At the MEAM (force field) level, FeMn [Pm$\bar{3}$m] shows a cell volume V of 24.03 Å³ and a number of atoms in the cell of 2.
At the r2SCAN level, hawleyite (cadmium sulfide) shows a conventional cell volume of 204.1 Å³ and a number of atoms in the cell of 8.
At the PBEsol level, Y$_{4}$Ni$_{4}$Ga [C2/m] shows a volume of the conventional unit cell of 334.9 Å³ and a number of formula units Z of 2.
At the r2SCAN+rVV10 level, CrSBr [F-43m] shows a volume of the conventional unit cell (Z = 16) of 1056 Å³.
At the r2SCAN+D3(BJ)-ATM level, PdGa$_{5}$ [P$\bar{6}$2m] shows a unit cell volume (6 atoms) of 98.20 Å³.
According to r2SCAN+U, K$_{3}$AgCo$_{2}$F$_{9}$ [C2/m] has a unit cell volume of 430.2 Å³ and a number of formula units Z of 2.
According to LDA, low quartz (silica) has a unit-cell volume of 110.5 Å³, a number of atoms in the cell of 9 and a volume per atom of 12.28 Å³.
At the SG4 level, Nb6VPt [Pm-3] shows a unit-cell volume (Z = 1) of 134.7 Å³ and a volume per atom of 16.84 Å³.
At the r2SCAN level, TiAg [Pm$\bar{3}$m] shows a unit-cell volume (2 atoms) of 34.87 Å³.
According to PBEsol, In$_{2}$SiSTe$_{2}$ [Fmm2] (remark: doubtful) has a unit-cell volume (Z = 4) of 648.9 Å³.
According to PET-MAD-S 1.6 (machine-learned potential), CsLiBr2 [P4/nmm] has a unit cell volume of 266.7 Å³ and a number of formula units Z of 2.
At the HSE06 level, Pd$_{3}$Sn [R$\bar{3}$m] shows a cell volume (hexagonal axes, Z = 3) of 191.6 Å³ and a volume per atom of 15.96 Å³.